Calculated properties

When cubic KNaBiNbO₆ (F4̄3m) is calculated with revTPSS, the unit cell volume is 552.7 Å³ and the number of formula units Z is 4. We ran optPBE-vdW on SrSbBiO6 (P312) and found that its conventional cell volume is 142.4 Å³ and its number of formula units Z is 1. When monoclinic KSbS₂ (C2/c) is calculated with r2SCAN+rVV10, the unit-cell volume is 458.4 Å³ and the number of formula units Z is 4. When monoclinic AuIrTeBr₂ (C2/m) is calculated with r2SCAN+rVV10, the cell volume V (Z = 4) is 559.2 Å³ and the volume per atom is 27.96 Å³. When infinite-layer LaNiO₂ is calculated with optPBE-vdW (remark: doubtful), the conventional cell volume (Z = 1) is 53.33 Å³. We ran r²SCAN on Sc2GaAs (Cmcm) and found that its unit cell volume is 326.1 Å³ and its number of atoms in the cell is 16. When rhombohedral Zn₅S₄Se (R3m) is calculated with HSE06, the volume of the conventional unit cell (hexagonal axes, 30 atoms) is 617.3 Å³ and the volume per atom is 20.58 Å³. We ran r²SCAN on rhombohedral Hf₆ON (R3̄) and found that its unit-cell volume (hexagonal axes, 24 atoms) is 414.0 Å³. We ran r²SCAN on double perovskite Ba₂MgWO₆ and found that its unit cell volume is 534.0 Å³ and its number of atoms in the cell is 40. We ran r²SCAN on orthorhombic manganese aluminum germanide (Mn₃Al₂Ge) (Cmmm) and found that its unit cell volume (Z = 2) is 166.6 Å³. When rhombohedral LaOF is calculated with WC, the unit cell volume (hexagonal axes, 18 atoms) is 282.3 Å³ and the volume per atom is 15.68 Å³. When monoclinic manganese fluoride (Mn₂F₅) (C2/c) is calculated with PBE+U, the cell volume V is 496.4 Å³ and the number of atoms in the cell is 28. When trigonal Cu₂SSe (P3m1) is calculated with LDA, the unit cell volume is 206.5 Å³ and the number of formula units Z is 3. We ran PBEsol on Cd8SeSTe6 (Pm) and found that its unit cell volume is 510.0 Å³ and its number of formula units Z is 1. We ran r²SCAN on tetragonal Hf-Ru-Ni compound Hf₅Ru₄Ni (P4/mmm) and found that its unit cell volume (10 atoms) is 166.5 Å³. We ran AM05 on trigonal lanthanum lutetium oxide (LaLuO₃) (P3m1) and found that its cell volume V (5 atoms) is 72.13 Å³ and its volume per atom is 14.43 Å³. We ran optB88-vdW on Pt5AlGe (P4/mmm) and found that its unit cell volume is 113.2 Å³, its number of atoms in the cell is 7 and its volume per atom is 16.17 Å³. We ran r2SCAN+U on Sr2Co(SeO3)3 (P-1) and found that its unit-cell volume is 454.8 Å³ and its number of atoms in the cell is 30. We ran RPBE on simple cubic Sb and found that its unit cell volume is 30.55 Å³ and its number of atoms in the cell is 1. We ran r2SCAN+D3 on Bi2ZnB2O7 (Pba2) and found that its unit cell volume (Z = 4) is 577.9 Å³. We ran r²SCAN on tetragonal CrGeO₄ (I4₁md) and found that its cell volume V (Z = 4) is 224.6 Å³. We ran PET-OMat-S (machine-learned potential) on orthorhombic Ca-Pd-In compound CaPdIn₄ (Cmcm) and found that its unit cell volume is 586.4 Å³ and its number of formula units Z is 4. We ran PBEsol on orthorhombic Rb₂GeSnIBr₅ (Pmmm) and found that its unit cell volume (10 atoms) is 362.8 Å³. We ran r²SCAN on tetragonal lanthanum platinum aluminum germanide (La₂Pt₃Al₄Ge) (P4̄m2) and found that its cell volume V (Z = 1) is 197.2 Å³ and its volume per atom is 19.72 Å³.